Calculated properties

monoclinic Cs2NaMnO4 (space group P21/m, No. 11) by r2SCAN+U → calculated density 4.44 g cm⁻³, energy relative to the most stable decomposition products -35 meV per atom
orthorhombic Tm2MgNi4In (space group Pmm2, No. 25) by GGA-PBEsol → calculated density 8.80 g cm⁻³, density of states at the Fermi level 0.65 per eV per atom
rhombohedral SrPb2As2 (space group R-3m, No. 166) by r2SCAN+rVV10 → calculated density 7.22 g cm⁻³, energy relative to the most stable decomposition products -106 meV per atom, cohesive energy 3.54 eV/atom, density of states at the Fermi level 0.00 per eV per atom
hexagonal Zr5FeSb3 (space group P63/mcm, No. 193) by r²SCAN → calculated density 7.76 g cm⁻³, cohesive energy 5.22 eV/atom, density of states at the Fermi level 0.56 per eV per atom
trigonal HfWNbC3 (space group P3m1, No. 156) by GGA-PBEsol → calculated density 12.28 g cm⁻³, average distance from each atom to its closest neighbor 2.212 Å, unit-cell parameter a 3.154 Å, c 7.710 Å, mean bond length between the Nb site and its 6 nearest neighbours 2.232 Å
hexagonal As2S3 (space group P63cm, No. 185) by vdW-DF-cx → calculated density 3.42 g cm⁻³, energy relative to the most stable decomposition products 26 meV per atom [experimental value: As2S3 (orpiment, P21/c): density = 3.5 g/cm³]
rhombohedral InAsF6 (space group R-3, No. 148) by r2SCAN+rVV10 → calculated density 4.37 g cm⁻³, energy relative to the most stable decomposition products 281 meV per atom, cohesive energy 3.67 eV/atom
hexagonal LaNi4Zn (space group P-6m2, No. 187) by GGA-PBEsol → calculated density 8.509 g cm⁻³, average distance from each atom to its closest neighbor 2.504 Å, unit-cell parameter a 5.040 Å, c 3.895 Å, mean bond length between the Zn site and its 6 nearest neighbours 2.445 Å
tetragonal TaAu (space group P4/nmm, No. 129) by GGA-PBE → calculated density 17.55 g cm⁻³, cohesive energy 5.66 eV/atom, density of states at the Fermi level 1.22 per eV per atom
rhombohedral BaLa2U2O10 (space group R-3m, No. 166) by r²SCAN → calculated density 7.95 g cm⁻³, energy relative to the most stable decomposition products 30 meV per atom, cohesive energy 6.83 eV/atom
Ba2CoMnO6 (space group Cmc21) by r2SCAN+U → calculated density 6.37 g cm⁻³, energy relative to the most stable decomposition products 54 meV per atom
tetragonal ZrNi2Si2 (space group I4/mmm, No. 139) by r2SCAN+rVV10 → calculated density 6.53 g cm⁻³, energy relative to the most stable decomposition products -47 meV per atom, cohesive energy 5.94 eV/atom, density of states at the Fermi level 0.51 per eV per atom
U2OsC2 (space group I4/mmm) by GGA-PBE → calculated density 15.37 g cm⁻³, energy relative to the most stable decomposition products -61 meV per atom, cohesive energy 7.54 eV/atom, density of states at the Fermi level 1.55 per eV per atom
trigonal HfZrSiCl2 (space group P3m1, No. 156) by r2SCAN+rVV10 → calculated density 5.65 g cm⁻³, energy relative to the most stable decomposition products 158 meV per atom, cohesive energy 5.44 eV/atom, density of states at the Fermi level 0.36 per eV per atom
orthorhombic SrAlF5 (space group Pnma, No. 62) by r²SCAN → calculated density 3.41 g cm⁻³, cohesive energy 5.41 eV/atom
tetragonal Ni3Zn2Al (space group P4/mmm, No. 123) by GGA-PBE → calculated density 7.63 g cm⁻³, cohesive energy 3.70 eV/atom, density of states at the Fermi level 0.46 per eV per atom